Calculated properties

DD-RSH-CAM gives Li on Mg's site in Ba2MgB6O12 (R-3) (remark: further charges may be stable) a transition level ε(0/1-) measured from the VBM of 2.67 eV and a transition level ε(0/1-) measured down from the CBM of 6.80 eV.
r²SCAN predicts that trigonal RuIrF6 (ruthenium iridium fluoride) (P312, #149) (at T = 300 K) has a 50% thermal conductivity accumulation frequency of 64 cm⁻¹ and a 90% thermal conductivity accumulation frequency of 120 cm⁻¹.
r2SCAN+rVV10 with HSE06 band edges gives a missing As atom (v_{As}) in rhombohedral HgGa4As4Se (R3m, #160) (3a (0, 0, 0.05), allowed μ_i giving the lowest defect ΔH_f) (remark: further charges may be stable) a formation energy at the VBM for charge state +1 of 1.94 eV, a formation energy at the VBM for charge state 0 of 2.25 eV, a formation energy at the VBM for charge state -1 of 2.83 eV, a formation energy at the VBM for charge state -2 of 4.00 eV and a formation energy at the VBM for charge state -3 of 5.55 eV.
r2SCAN+rVV10 gives triclinic C5H9CuNO5 (P-1, #2) a m_h* (∥ a) of 29 m0.
r²SCAN gives orthorhombic antiperovskite Ca3SiO (Pnma, #62) a main component V_zz of the EFG tensor at Si of -0.62 ×10²¹ V/m², a η_Q(Si) of 0.82, a main component V_zz of the EFG tensor at O of -0.048 ×10²¹ V/m², a η_Q(O) of 0.96, a size of the O NMR quadrupolar coupling C_Q of 0.030 MHz and a highest NQR transition frequency for O of 0.008 MHz.
r²SCAN gives PbFCl-type LaSeF (P4/nmm, #129) an average Bader charge of La of 2.05 e, an average Bader charge of Se of -1.21 e and an average Bader charge of F of -0.84 e.
HSE06 gives PdNiCu4 (P4/mmm) a N(E) within ~0.2 eV of E_F of 0.298 states/eV per atom.
r²SCAN gives the (0001) face of rhombohedral GaCrO3 (gallium chromium oxide) (R3c, #161) (remark: may be polar) a surface energy of 1.63 J m⁻².